Simulation summary

D011 nickel trialuminide (NiAl3); r²SCAN; 50 K vibrational entropy 3.6 J/(mol K); 100 K vibrational entropy 20.8 J/(mol K); 200 K vibrational entropy 62.8 J/(mol K); 298 K vibrational entropy 96.0 J/(mol K); 600 K vibrational entropy 161.2 J/(mol K); 1000 K vibrational entropy 210.8 J/(mol K) [experiment: standard entropy 110.7 J/(mol K) (orthorhombic, 298 K)]
monoclinic francium manganese telluride FrMn$_5$Te$_8$ [#12]; r²SCAN+rVV10; ΔE$_{hull}$ 26 meV/atom; DOS at E$_F$ 0.43 per eV per atom; unrenormalised electronic heat capacity coefficient 14.3 mJ/(mol K²); ρ 6.34 g/cm3; formation enthalpy with spin-orbit coupling -0.571 eV per atom
monoclinic barium calcium tin antimonide BaCaSn$_2$Sb$_4$ [#11]; PET-MAD, harmonic, on a structure that the potential relaxed and DFT didn't; first phononic band gap edge ratio from a machine-learned interatomic potential (upper/lower, 1 when there is no gap) 1; vibrational zero-point energy calculated with a machine learning force field 18.8 meV/atom; MLIP vibrational entropy S$_{vib}$ at 298 K 370.4 J/(mol K)
Ca2Ir5B4 [Fmmm]; r²SCAN; ΔE$_{hull}$ 10 meV/atom; atomization energy per atom 6.58 eV per atom; DOS at E$_F$ 0.36 per eV per atom; unrenormalised electronic heat capacity coefficient 9.3 mJ/(mol K²); ρ 11.84 g/cm3; formation enthalpy with spin-orbit coupling -0.692 eV per atom
hexagonal scandium copper zinc silicide Sc$_3$CuZn$_3$Si$_2$ [#189]; r²SCAN; ΔE$_{hull}$ 0.0 meV/atom; atomization energy per atom 3.93 eV per atom; DOS at E$_F$ 0.23 per eV per atom; unrenormalised electronic heat capacity coefficient 4.95 mJ/(mol K²); ρ 5.15 g/cm3
trigonal Y-Pt-Pd-Al compound Y$_2$Pt$_3$PdAl$_2$ [#156]; PBEsol+DMFT; electronic specific heat coefficient 10.104 mJ/(mol K²)
hexagonal La-Rh-Al compound LaRhAl [#189]; r²SCAN; ΔE$_{hull}$ 38 meV/atom; atomization energy per atom 5.15 eV per atom; DOS at E$_F$ 0.84 per eV per atom; unrenormalised electronic heat capacity coefficient 5.91 mJ/(mol K²); ρ 7.10 g/cm3
tetragonal Ni-Ag compound Ni$_4$Ag$_3$ [#139]; PBEsol+DMFT; electronic specific heat coefficient 81.69 mJ/(mol K²)
cubic V-Co compound VCo$_7$ [#225]; r²SCAN; ΔE$_{hull}$ 61 meV/atom; atomization energy per atom 4.70 eV per atom; DOS at E$_F$ 0.74 per eV per atom; unrenormalised electronic heat capacity coefficient 14.00 mJ/(mol K²); ρ 8.73 g/cm3
orthorhombic titanium tantalum carbide TiTa$_2$C$_3$ [#71]; r²SCAN; gravimetric heat capacity (T = 300 K) 0.249 J g⁻¹ K⁻¹; electronic heat capacity 1.2 J/(mol K)
trigonal lead niobium titanium oxide Pb$_3$Nb$_2$TiO$_9$ [#164]; PBEsol+DMFT; electronic specific heat coefficient 16.12 mJ/(mol K²)
tetragonal Ta-V-Ir compound TaVIr$_2$ [#123]; r²SCAN; ΔE$_{hull}$ 17 meV/atom; atomization energy per atom 7.36 eV per atom; DOS at E$_F$ 0.59 per eV per atom; unrenormalised electronic heat capacity coefficient 5.56 mJ/(mol K²); ρ 17.14 g/cm3; formation enthalpy with spin-orbit coupling -0.644 eV per atom
Ba2Mn2Bi2O [P63/mmc]; r²SCAN+rVV10; 50 K vibrational entropy 49.7 J/(mol K); 100 K vibrational entropy 121.8 J/(mol K); 200 K vibrational entropy 221.2 J/(mol K); 298 K vibrational entropy 285.6 J/(mol K); 600 K vibrational entropy 403.9 J/(mol K); 1000 K vibrational entropy 492.1 J/(mol K)
TiNbSn [Cmcm]; r²SCAN; ΔE$_{hull}$ 11 meV/atom; atomization energy per atom 5.11 eV per atom; DOS at E$_F$ 0.50 per eV per atom; unrenormalised electronic heat capacity coefficient 3.54 mJ/(mol K²); ρ 7.69 g/cm3; formation enthalpy with spin-orbit coupling -0.318 eV per atom
trigonal Ca$_2$(CN$_2$)F$_2$ [#164]; r²SCAN; C$_v$(50 K) 15.4 J/(mol K); C$_v$(100 K) 58.8 J/(mol K); C$_v$(200 K) 111.3 J/(mol K); C$_v$(298 K) 132.3 J/(mol K); C$_v$(600 K) 155.4 J/(mol K); C$_v$(1000 K) 165.2 J/(mol K)
Na4Al3Ge3O12Cl [P-43n]; r²SCAN; 50 K vibrational entropy 34 J/(mol K); 100 K vibrational entropy 126 J/(mol K); 200 K vibrational entropy 310 J/(mol K); 298 K vibrational entropy 460 J/(mol K); 600 K vibrational entropy 794 J/(mol K); 1000 K vibrational entropy 1067 J/(mol K)
CaAu2In [Fm-3m]; r²SCAN; ΔE$_{hull}$ 38 meV/atom; atomization energy per atom 3.47 eV per atom; DOS at E$_F$ 0.36 per eV per atom; unrenormalised electronic heat capacity coefficient 3.40 mJ/(mol K²); ρ 10.7 g/cm3; formation enthalpy with spin-orbit coupling -0.631 eV per atom
orthorhombic scandium nickel silicide Sc$_2$NiSi$_3$ [#69]; r²SCAN; ΔE$_{hull}$ 31 meV/atom; atomization energy per atom 5.22 eV per atom; DOS at E$_F$ 0.46 per eV per atom; unrenormalised electronic heat capacity coefficient 6.42 mJ/(mol K²); ρ 3.97 g/cm3
monoclinic indium protactinium selenide InPa$_2$Se$_6$ [#12]; r²SCAN+rVV10; ΔE$_{hull}$ 7 meV/atom; atomization energy per atom 4.93 eV per atom; DOS at E$_F$ 0.29 per eV per atom; unrenormalised electronic heat capacity coefficient 6.03 mJ/(mol K²); ρ 7.71 g/cm3; formation enthalpy with spin-orbit coupling -1.319 eV per atom
monoclinic aluminum vanadate (AlVO$_4$) [#12]; a learned potential, harmonic, on a structure that the potential relaxed and DFT didn't; first phononic band gap edge ratio from a machine-learned interatomic potential (upper/lower, 1 when there is no gap) 1; vibrational zero-point energy calculated with a machine learning force field 86.0 meV/atom; MLIP vibrational entropy S$_{vib}$ at 298 K 82.2 J/(mol K)
cubic Ta-Nb compound TaNb [#227]; PET-OMAD-S (machine-learned potential); lowest q = 0 optical phonon frequency ν$_{opt}$ (minus sign if imaginary) 113.0 cm⁻¹; directionally averaged linear coefficient of thermal expansion (CTE) at 300 K 7.931 ×10⁻⁶ K⁻¹; Grüneisen parameter at 300 K 1.680; heat capacity C$_p$ at 300 K 48.94 J/(mol K); third-law entropy at 298.15 K 81.06 J/(mol K)
rhombohedral calcium palladium fluoride CaPdF$_6$ [#148]; r²SCAN; 50 K vibrational entropy 23.2 J/(mol K); 100 K vibrational entropy 63.2 J/(mol K); 200 K vibrational entropy 140.0 J/(mol K); 298 K vibrational entropy 200.0 J/(mol K); 600 K vibrational entropy 324.8 J/(mol K); 1000 K vibrational entropy 423.2 J/(mol K)
orthorhombic Cu-Zn-Ga compound Cu$_{14}$ZnGa [#38]; r²SCAN; ΔE$_{hull}$ 20 meV/atom; atomization energy per atom 3.70 eV per atom; DOS at E$_F$ 0.31 per eV per atom; unrenormalised electronic heat capacity coefficient 11.7 mJ/(mol K²); ρ 9.05 g/cm3
hexagonal titanium arsenide (TiAs) [#194], +4.5% [11$\bar{2}$0] uniaxial strain; PBEsol+DMFT; electronic specific heat coefficient 2.766 mJ/(mol K²)
tetragonal zirconium palladium arsenide Zr$_4$PdAs [#124]; r²SCAN; ΔE$_{hull}$ 67 meV/atom; atomization energy per atom 5.67 eV per atom; DOS at E$_F$ 0.83 per eV per atom; unrenormalised electronic heat capacity coefficient 11.82 mJ/(mol K²); ρ 7.54 g/cm3
orthorhombic Mg-Cr-Rh compound Mg$_5$CrRh$_6$ [#71]; r²SCAN; ΔE$_{hull}$ 5 meV/atom; atomization energy per atom 4.15 eV per atom; DOS at E$_F$ 0.48 per eV per atom; unrenormalised electronic heat capacity coefficient 13.6 mJ/(mol K²); ρ 7.56 g/cm3
tetragonal Mn-Co compound Mn$_2$Co [#141]; PBEsol+DMFT (remark: not the ground state); electronic specific heat coefficient 25.080 mJ/(mol K²)
orthorhombic tantalum molybdenum arsenide TaMoAs$_2$ [#44]; PBEsol+DMFT; electronic specific heat coefficient 3.568 mJ/(mol K²)
tetragonal Sc-Rh-Pt compound Sc$_3$Rh$_2$Pt [#123]; PBEsol+DMFT; electronic specific heat coefficient 8.478 mJ/(mol K²)
a-Al$_{0.61}$Ti$_{0.29}$La$_{0.1}$O$_{1.645}$; r²SCAN+rVV10 (remark: a learned potential made the glass); phonon entropy S$_{ph}$ (T = 300 K) 1.85 k_B per atom; ZPE 82.3 meV/atom
orthorhombic Ag-Au-Al compound Ag$_2$Au$_4$Al [#65]; r²SCAN; ΔE$_{hull}$ 83 meV/atom; atomization energy per atom 3.39 eV per atom; DOS at E$_F$ 0.24 per eV per atom; unrenormalised electronic heat capacity coefficient 3.99 mJ/(mol K²); ρ 14.08 g/cm3; formation enthalpy with spin-orbit coupling -0.105 eV per atom
ScCoB [Pnma]; r²SCAN; ΔE$_{hull}$ 128 meV/atom; atomization energy per atom 5.44 eV per atom; DOS at E$_F$ 0.40 per eV per atom; unrenormalised electronic heat capacity coefficient 2.85 mJ/(mol K²); ρ 5.32 g/cm3